Simulation summary

GGA-PBEsol run on Ag3KRb2Sb2 (No. 166) finished: direction-averaged optical dielectric constant = 8.402, static refractive index n(0) averaged over directions = 2.899
GGA-PBEsol run on InGa6N7 (R3m) (remark: doubtful) finished: direction-averaged optical dielectric constant = 6.654, lattice thermal conductivity (κxx + κyy + κzz)/3 at 300 K = 84.55 W m⁻¹ K⁻¹, lattice thermal conductivity κ⊥ (normal to c) at 300 K = 102.4 W m⁻¹ K⁻¹, phonon thermal conductivity along the c-axis at 300 K = 48.88 W m⁻¹ K⁻¹, average lattice thermal conductivity of the isotopically pure crystal at 300 K = 99.95 W m⁻¹ K⁻¹, static refractive index n(0) averaged over directions = 2.579
AK13 run on AlAs3Ga3Sb (No. 38) (remark: doubtful) finished: direction-averaged optical dielectric constant = 10.16, static refractive index n(0) averaged over directions = 3.188
r²SCAN run on SrAuSF (P4/nmm) (remark: doubtful) finished: direction-averaged optical dielectric constant = 5.916, static refractive index n(0) averaged over directions = 2.432
r²SCAN run on Br6ScSnTl (No. 149) finished: direction-averaged optical dielectric constant = 4.139, static refractive index n(0) averaged over directions = 2.034
AK13 run on GaO4Ta (No. 12) finished: direction-averaged optical dielectric constant = 3.816, static refractive index n(0) averaged over directions = 1.953
GGA-PBEsol run on F6KSb (No. 225) finished: direction-averaged optical dielectric constant = 1.663, static refractive index n(0) averaged over directions = 1.290, double refraction (ne − no) = 0.000
LDA run on MgB2GeO6 (R-3) finished: direction-averaged optical dielectric constant = 3.349, static refractive index n(0) averaged over directions = 1.830, double refraction (ne − no) = -0.141
r²SCAN run on AlBiCd2O6 (No. 146) (remark: doubtful) finished: direction-averaged optical dielectric constant = 5.182, static refractive index n(0) averaged over directions = 2.276
GGA-PBEsol run on BaO6SbScSr (No. 8) finished: direction-averaged optical dielectric constant = 4.450, static refractive index n(0) averaged over directions = 2.110
GGA-PBEsol run on BiBr6CsPb (No. 149) finished: direction-averaged optical dielectric constant = 3.594, static refractive index n(0) averaged over directions = 1.896, double refraction (ne − no) = -0.220
r²SCAN run on ordered PtI0.75Br1.25 (No. 1) finished: direction-averaged optical dielectric constant = 6.575, static refractive index n(0) averaged over directions = 2.564
r2SCAN+D3(BJ)-ATM run on Mg3O5Sr2 (No. 71), +0.8% uniaxial strain along [001] finished: direction-averaged optical dielectric constant = 3.435, static refractive index n(0) averaged over directions = 1.853
GGA-PBEsol run on Ge5HfN8 (No. 166) (remark: doubtful) finished: direction-averaged optical dielectric constant = 7.990, lattice thermal conductivity (κxx + κyy + κzz)/3 at 300 K = 9.819 W m⁻¹ K⁻¹, lattice thermal conductivity κ⊥ (normal to c) at 300 K = 9.220 W m⁻¹ K⁻¹, average lattice thermal conductivity of the isotopically pure crystal at 300 K = 10.03 W m⁻¹ K⁻¹, static refractive index n(0) averaged over directions = 2.827
r²SCAN run on Cl4CsOV (No. 5) finished: direction-averaged optical dielectric constant = 3.073, static refractive index n(0) averaged over directions = 1.753
r2SCAN+D3(BJ) run on MoO4Zn (No. 14), -1% biaxial strain in the (001) plane finished: direction-averaged optical dielectric constant = 2.323, static refractive index n(0) averaged over directions = 1.524
GGA-PBEsol run on Br6Fr2InTl (No. 225) finished: direction-averaged optical dielectric constant = 4.346, static refractive index n(0) averaged over directions = 2.085, double refraction (ne − no) = 0.000
GGA-PBEsol run on Al2Ga5InP8 (No. 160) (remark: doubtful) finished: direction-averaged optical dielectric constant = 10.15, lattice thermal conductivity (κxx + κyy + κzz)/3 at 300 K = 31.18 W m⁻¹ K⁻¹, lattice thermal conductivity κ⊥ (normal to c) at 300 K = 37.35 W m⁻¹ K⁻¹, phonon thermal conductivity along the c-axis at 300 K = 18.82 W m⁻¹ K⁻¹, average lattice thermal conductivity of the isotopically pure crystal at 300 K = 32.06 W m⁻¹ K⁻¹, static refractive index n(0) averaged over directions = 3.185